DFT results

Bi4GeTe7 (P-3m1) was studied in r2SCAN+D4, where its volume of the conventional unit cell (Z = 1) equals 406.4 Å³.
Within r2SCAN, PON (phosphoryl nitride) (P32) is found to have a unit cell volume of 100.5 Å³, a number of atoms in the cell of 9 and a volume per atom of 11.17 Å³.
Within r2SCAN+U, Np2SrRb2O7 (I4/mmm) is found to have a cell volume V of 425.0 Å³, a number of atoms in the cell of 24 and a volume per atom of 17.71 Å³.
Within r2SCAN, antiperovskite PdCo3N is found to have a cell volume (Z = 1) of 54.45 Å³.